Computed values

Task: estimate the HSE12 result for Cu4GaZr [F-43m] (remark: without LO-TO splitting).
Answer: highest zone-center phonon frequency 325 cm-1